At the r2SCAN level, Na2ZnSiO4 (Pc) shows a phonon frequency ω of the mode with the highest Raman intensity of 394 1/cm, an area % of the strongest Raman peak of 34, an absolute Raman efficiency of the dominant peak of 24 ×10⁻⁹ per cm per sr, a summed Raman efficiency ΣS_i (all peaks) of 71 ×10⁻⁹ per cm per sr and a ⟨ε∞⟩ of 2.63. At the r2SCAN level, Al2 Ge1 Mg1 N4 (I-42m, No. 121) shows a phonon frequency ω of the mode with the highest Raman intensity of 736 1/cm, an area % of the strongest Raman peak of 46, an absolute Raman efficiency of the dominant peak of 89 ×10⁻⁹ per cm per sr, a summed Raman efficiency ΣS_i (all peaks) of 190 ×10⁻⁹ per cm per sr and a ⟨ε∞⟩ of 4.49.